Computed values

With DFT (LDA), we obtain for intermetallic SrIrIn<sub>4</sub> (Pmma) a unit cell volume (12 atoms) of 274.5 Å³ and a volume per atom of 22.87 Å³. With DFT (r2SCAN), we obtain for CoAg6Sn (Pmmn) a unit cell volume (80 atoms) of 1418 Å³. Calculations on Cu2STe (I-42d) with PET-OMAD-S (machine-learned potential) yield a unit cell volume of 324.6 Å³ and a number of formula units Z of 4. With DFT (LDA), we obtain for MoAsI (Pnma) a unit cell volume of 263.6 Å³, a number of atoms in the cell of 12 and a volume per atom of 21.96 Å³. Calculations on BiPO<sub>4</sub> (Cmcm) with r²SCAN+D3(BJ) yield a unit cell volume of 317.7 Å³ and a number of atoms in the cell of 24. With DFT (PBEsol), we obtain for BaSiP<sub>2</sub>O<sub>8</sub> (C2/m) a unit cell volume (24 atoms) of 298.4 Å³ and a volume per atom of 12.43 Å³. With DFT (LDA), we obtain for LiSbO<sub>2</sub> (Pmma) (remark: doubtful: it relaxed to a cell whose proportions differ from the given one's by over 8%) a unit cell volume of 101.4 Å³ and a number of formula units Z of 2. With hybrid DFT (HSE06), we obtain for intermetallic Tl<sub>8</sub>Al (I4/mmm) a unit cell volume (18 atoms) of 522.3 Å³ and a volume per atom of 29.02 Å³. Calculations on CaGa<sub>2</sub>Sb<sub>2</sub>O<sub>7</sub> (R32) with DFT (r2SCAN) yield a unit cell volume (hexagonal axes) of 571.0 Å³ and a number of formula units Z of 3. Calculations on intermetallic Ag<sub>2</sub>IrGa (Amm2) with DFT (r2SCAN) yield a unit cell volume of 2531 Å³ and a number of formula units Z of 40. Calculations on PtCuF<sub>4</sub> (platinum copper fluoride) (Immm) with DFT (r2SCAN) yield a unit cell volume of 158.2 Å³ and a number of atoms in the cell of 12. With DFT (r2SCAN), we obtain for Nd<sub>3</sub>Ni<sub>6</sub>Si<sub>2</sub> (neodymium nickel silicide) (Im-3m) a unit cell volume (Z = 4) of 702.2 Å³. With DFT (PBE), we obtain for TmFe9Cu2 (R-3m, No. 166) a unit cell volume (hexagonal axes, Z = 3) of 468.4 Å³. With DFT (PBEsol), we obtain for La2GeSi (Pmc21) a unit cell volume (8 atoms) of 202.7 Å³. Calculations on KCo<sub>2</sub>P<sub>2</sub> (potassium cobalt phosphide) (I4/mmm) with r²SCAN+rVV10 yield a unit cell volume of 171.8 Å³ and a number of atoms in the cell of 10. Calculations on intermetallic RbPtGa<sub>2</sub> (R-3m) with r²SCAN+rVV10 yield a unit cell volume (hexagonal axes, 36 atoms) of 1040 Å³ and a volume per atom of 28.88 Å³. Calculations on SnSiF6 (R-3m) with r²SCAN+rVV10 yield a unit cell volume (hexagonal axes) of 279.1 Å³ and a number of formula units Z of 3. Calculations on Mg<sub>25</sub>Sn<sub>2</sub>As<sub>14</sub> (magnesium tin arsenide) (P1) with r²SCAN+rVV10 yield a unit cell volume of 976.2 Å³ and a number of atoms in the cell of 41. Calculations on 3C-SiC with AM05 yield a unit cell volume of 82.72 Å³ and a number of formula units Z of 4. Calculations on intermetallic YNiIn<sub>2</sub> (Cmcm) with PET-OMat-S (machine-learned potential) yield a unit cell volume (Z = 4) of 335.2 Å³. Calculations on VOF<sub>3</sub> (P-42<sub>1</sub>m) with DFT (r2SCAN) yield a unit cell volume of 263.6 Å³ and a number of atoms in the cell of 20. Calculations on MgGa8V7O24 (P-3m1) with r²SCAN+U yield a unit cell volume (Z = 1) of 413.6 Å³. With DFT (r2SCAN), we obtain for intermetallic Y<sub>2</sub>AlCo<sub>3</sub> (R-3m) a unit cell volume (hexagonal axes, 18 atoms) of 283.2 Å³ and a volume per atom of 15.73 Å³. With SCAN, we obtain for Sn (Fmmm) a unit cell volume (4 atoms) of 108.2 Å³.